{"compound": "Rb4PdO4", "space_group": "C2/m", "method": "r2SCAN", "plasma frequency [eV]": 0.22, "rms Fermi velocity [×10⁵ m/s]": 0.49, "resistivity times mean free path [×10⁻¹⁶ Ω m²]": 523, "lowest plasma frequency [eV]": 0.11, "highest plasma frequency [eV]": 0.27, "resistivity times mean free path along best axis [×10⁻¹⁶ Ω m²]": 358}
{"compound": "SrRuSi₂", "space_group": "P2₁/m", "method": "r2SCAN", "plasma frequency [eV]": 3.67, "rms Fermi velocity [×10⁵ m/s]": 5.12, "resistivity times mean free path [×10⁻¹⁶ Ω m²]": 19.5, "lowest plasma frequency [eV]": 2.68, "highest plasma frequency [eV]": 4.29, "resistivity times mean free path along best axis [×10⁻¹⁶ Ω m²]": 14.9}
{"compound": "BaPd₄SnAs₂", "space_group": "P4/mmm", "method": "r2SCAN", "plasma frequency [eV]": 4.29, "rms Fermi velocity [×10⁵ m/s]": 5.48, "resistivity times mean free path [×10⁻¹⁶ Ω m²]": 15.3, "lowest plasma frequency [eV]": 3.40, "highest plasma frequency [eV]": 4.67, "resistivity times mean free path along best axis [×10⁻¹⁶ Ω m²]": 13.0}
{"compound": "RuZn₅", "space_group": "Cmmm", "method": "r2SCAN", "plasma frequency [eV]": 4.81, "rms Fermi velocity [×10⁵ m/s]": 6.11, "resistivity times mean free path [×10⁻¹⁶ Ω m²]": 14.8, "lowest plasma frequency [eV]": 4.13, "highest plasma frequency [eV]": 5.75, "resistivity times mean free path along best axis [×10⁻¹⁶ Ω m²]": 11.5}
{"compound": "Mn₃O(PO₄)₃", "space_group": "P2₁/m", "method": "r²SCAN+U", "plasma frequency [eV]": 0.22, "rms Fermi velocity [×10⁵ m/s]": 0.60, "resistivity times mean free path [×10⁻¹⁶ Ω m²]": 722, "lowest plasma frequency [eV]": 0.12, "highest plasma frequency [eV]": 0.31, "resistivity times mean free path along best axis [×10⁻¹⁶ Ω m²]": 384}
{"compound": "SrYIn₂", "space_group": "P4/mmm", "method": "r2SCAN", "plasma frequency [eV]": 4.62, "rms Fermi velocity [×10⁵ m/s]": 6.61, "resistivity times mean free path [×10⁻¹⁶ Ω m²]": 16.4, "lowest plasma frequency [eV]": 4.58, "highest plasma frequency [eV]": 4.63, "resistivity times mean free path along best axis [×10⁻¹⁶ Ω m²]": 15.9}
{"compound": "Ba₂Pt₄AgAs₃", "space_group": "P4̄m2", "method": "r2SCAN", "plasma frequency [eV]": 3.94, "rms Fermi velocity [×10⁵ m/s]": 5.36, "resistivity times mean free path [×10⁻¹⁶ Ω m²]": 17.4, "lowest plasma frequency [eV]": 3.13, "highest plasma frequency [eV]": 4.29, "resistivity times mean free path along best axis [×10⁻¹⁶ Ω m²]": 14.6}
{"compound": "Ba₂Pd₂Ag₁₅", "space_group": "R3̄m", "method": "r2SCAN", "plasma frequency [eV]": 4.27, "rms Fermi velocity [×10⁵ m/s]": 6.67, "resistivity times mean free path [×10⁻¹⁶ Ω m²]": 19.3, "lowest plasma frequency [eV]": 3.92, "highest plasma frequency [eV]": 4.90, "resistivity times mean free path along best axis [×10⁻¹⁶ Ω m²]": 15.5}
{"compound": "Hf₃CoC", "space_group": "Cmcm", "method": "r2SCAN", "plasma frequency [eV]": 2.00, "rms Fermi velocity [×10⁵ m/s]": 2.21, "resistivity times mean free path [×10⁻¹⁶ Ω m²]": 29.6, "lowest plasma frequency [eV]": 1.46, "highest plasma frequency [eV]": 2.74, "resistivity times mean free path along best axis [×10⁻¹⁶ Ω m²]": 16.6}
{"compound": "TiGe", "space_group": "Pnma", "method": "r2SCAN", "plasma frequency [eV]": 2.02, "rms Fermi velocity [×10⁵ m/s]": 3.53, "resistivity times mean free path [×10⁻¹⁶ Ω m²]": 44.8, "lowest plasma frequency [eV]": 1.98, "highest plasma frequency [eV]": 2.06, "resistivity times mean free path along best axis [×10⁻¹⁶ Ω m²]": 43.7}
{"compound": "Zr₆CuSe₂", "space_group": "P6̄2m", "method": "r2SCAN", "plasma frequency [eV]": 2.27, "rms Fermi velocity [×10⁵ m/s]": 3.01, "resistivity times mean free path [×10⁻¹⁶ Ω m²]": 31.4, "lowest plasma frequency [eV]": 1.52, "highest plasma frequency [eV]": 3.28, "resistivity times mean free path along best axis [×10⁻¹⁶ Ω m²]": 16.1}
{"compound": "ScNiAs", "space_group": "P6₃mc", "method": "r2SCAN", "plasma frequency [eV]": 1.20, "rms Fermi velocity [×10⁵ m/s]": 2.95, "resistivity times mean free path [×10⁻¹⁶ Ω m²]": 137, "lowest plasma frequency [eV]": 0.89, "highest plasma frequency [eV]": 1.32, "resistivity times mean free path along best axis [×10⁻¹⁶ Ω m²]": 127}